DFT results

hcp niobium
functional: PET-OMat-S (machine-learned potential)
unit-cell volume (2 atoms): 37.72 Å³

wolframite-type zinc tungstate
functional: LDA
unit-cell volume (12 atoms): 126.9 Å³

Rh2Si2Se [P21]
functional: r²SCAN+rVV10
unit-cell volume (80 atoms): 1392 Å³
volume per atom: 17.40 Å³

ScIn₃ intermetallic [I4/mmm, no. 139]
functional: r²SCAN
unit-cell volume: 183.7 Å³
number of atoms in the cell: 8

cubic YSn₃
functional: HSE12s
unit-cell volume (4 atoms): 103.3 Å³

YTiGe [P4/nmm]
functional: PBEsol
unit-cell volume (Z = 2): 122.0 Å³

Pb₂TeS [P4/mmm, no. 123]
functional: optB88-vdW
unit-cell volume: 125.5 Å³
number of formula units Z: 1

ordered HgS₀.₅Te₀.₅ [Fdd2, no. 43]
functional: LDA
unit-cell volume: 926.0 Å³
number of atoms in the cell: 32

L10 VPt
functional: r²SCAN
unit-cell volume (2 atoms): 27.99 Å³
volume per atom: 14.00 Å³

Mo2RuNi [Cmmm]
functional: revTPSS
unit-cell volume: 109.8 Å³
number of atoms in the cell: 8
volume per atom: 13.72 Å³

La6Ga2Al [Immm]
functional: r²SCAN
unit-cell volume: 1150 Å³
number of atoms in the cell: 36
volume per atom: 31.95 Å³

barium titanium tin oxide (Ba₂TiSnO₆) [Pmm2, no. 25]
functional: MACE-MPA-0 (machine-learned potential)
unit-cell volume (Z = 1): 140.0 Å³
volume per atom: 14.00 Å³

Ca₃Au₄Zn₄ intermetallic [Immm, no. 71]
functional: r²SCAN
unit-cell volume: 464.6 Å³
number of atoms in the cell: 22

Ti₃Ir₂AgGaAl₂ [Amm2, no. 38]
functional: HSE06
unit-cell volume (Z = 2): 276.0 Å³

TiPt₂ intermetallic [Immm, no. 71]
functional: r²SCAN+SOC
unit-cell volume (Z = 2): 91.25 Å³

Ta3Pd [Pm-3n]
functional: EAM (force field)
unit-cell volume (Z = 2): 146.7 Å³

gallium arsenide
functional: PBE+D3(BJ)
unit-cell volume: 184.8 Å³
number of atoms in the cell: 8

NiW2 [Fm-3m]
functional: EAM (force field)
unit-cell volume (12 atoms): 202.8 Å³

KScO2 [P4/nmm]
functional: LDA
unit-cell volume (Z = 2): 124.1 Å³
volume per atom: 15.51 Å³

KLaInTaO₆ [P4mm, no. 99]
functional: PBE
unit-cell volume: 141.2 Å³
number of atoms in the cell: 10

B₂NAs [P4̄m2, no. 115]
functional: r²SCAN
unit-cell volume (4 atoms): 38.28 Å³
volume per atom: 9.570 Å³

iron aluminum silicide (Fe₂AlSi) [Fm3̄m, no. 225]
functional: r²SCAN
unit-cell volume: 170.9 Å³
number of formula units Z: 4
volume per atom: 10.68 Å³

Ba(IO₃)₂·H₂O [C2/c, no. 15]
functional: BEEF-vdW
unit-cell volume (48 atoms): 789.6 Å³
volume per atom: 16.45 Å³

In2Al2As3N [Amm2]
functional: PET-OMAD-S (machine-learned potential)
unit-cell volume (Z = 2): 347.5 Å³